Computed values

- Y5Si3N9 in Cmce: r2SCAN meta-GGA computed Kane energy parameter of the lowest vertical band-to-band transition 0.00 eV
- chalcopyrite copper aluminium ditelluride, gap: HSE06, wavelength: 1550, thickness: 500: r2SCAN meta-GGA computed Kane energy parameter of the lowest vertical band-to-band transition 3.06 eV
- Re3Se4Cl in P-1, gap: G0W0, wavelength: 589, thickness: 500: r2SCAN+rVV10 computed Kane energy parameter of the lowest vertical band-to-band transition 0.81 eV
- KAlTe2 in I4/mcm, gap: HSE06, wavelength: 589, thickness: 500: r2SCAN meta-GGA computed Kane energy parameter of the lowest vertical band-to-band transition 0.00 eV
- RbKCdSn in Pmmn, gap: HSE06, wavelength: 589, thickness: 30: r2SCAN meta-GGA computed Kane energy parameter of the lowest vertical band-to-band transition 0.00 eV
- Ga8SbAs7 in F-43m: r2SCAN meta-GGA computed Kane energy parameter of the lowest vertical band-to-band transition 11.05 eV
- lithium zirconium nitride (Li2ZrN2) in P-3m1, gap: HSE06, wavelength: 589, thickness: 500: r2SCAN meta-GGA computed Kane energy parameter of the lowest vertical band-to-band transition 2.09 eV